wurtzite CdS in P63mc, No. 186 was studied in PET-OMat (a learned potential that was trained on PBE), at its own relaxed structure and not DFT's, where its volume of the conventional unit cell (4 atoms) equals 104.7 Å³.
Y2ZrN3 in I4/mmm, No. 139 was studied in GGA-PBEsol, where its volume of the conventional unit cell equals 159.9 Å³, its number of atoms in the cell equals 12 and its volume per atom equals 13.33 Å³.
Within PET-OMat-S (machine-learned potential), TiPtSi in F-43m is found to have a volume of the conventional unit cell of 204.9 Å³, a number of atoms in the cell of 12 and a volume per atom of 17.08 Å³.
CsC2O2 in C2/m, No. 12 was studied in MACE-MPA-0 (machine-learned potential) (remark: doubtful: it relaxed to a cell whose proportions differ from the given one's by over 8%), where its volume of the conventional unit cell (20 atoms) equals 402.7 Å³ and its volume per atom equals 20.14 Å³.
Within HISS, CuAgAl2Se2Te2 in P1, No. 1 is found to have a volume of the conventional unit cell of 207.2 Å³, a number of atoms in the cell of 8 and a volume per atom of 25.90 Å³.
Within GGA-PBEsol, FePtP in P4/nmm is found to have a volume of the conventional unit cell of 74.83 Å³ and a number of formula units Z of 2.
Within r²SCAN, HfZrGe in I4/mmm is found to have a volume of the conventional unit cell of 236.8 Å³ and a number of atoms in the cell of 12.
Within optB86b-vdW, SnHgSeTe in Pmc21 is found to have a volume of the conventional unit cell (8 atoms) of 225.4 Å³ and a volume per atom of 28.18 Å³.
Within PET-OMAD-S (machine-learned potential), cubic Cs3Sb in Fm-3m, No. 225 is found to have a volume of the conventional unit cell of 733.2 Å³ and a number of atoms in the cell of 16.
HgZnS2 in I-42d, No. 122 was studied in HSE, where its volume of the conventional unit cell equals 363.3 Å³ and its number of formula units Z equals 4.
Within r²SCAN+rVV10, CSb7 in P321 is found to have a volume of the conventional unit cell of 1361 Å³ and a number of formula units Z of 6.
HfNbCu in P4/nmm, No. 129 was studied in GGA-PBEsol, where its volume of the conventional unit cell (Z = 2) equals 100.3 Å³.
Within r²SCAN, Ta3Ni5 in P4/mmm, No. 123 is found to have a volume of the conventional unit cell of 106.2 Å³ and a number of formula units Z of 1.
Within r²SCAN+U, MgPa2O6 in Immm is found to have a volume of the conventional unit cell (Z = 2) of 221.8 Å³.
Within r²SCAN+rVV10, BaMgO2 in P4/mmm, No. 123 is found to have a volume of the conventional unit cell of 66.21 Å³ and a number of atoms in the cell of 4.
Within LDA, GaAlBi2 in P3m1 is found to have a volume of the conventional unit cell of 123.1 Å³ and a number of formula units Z of 1.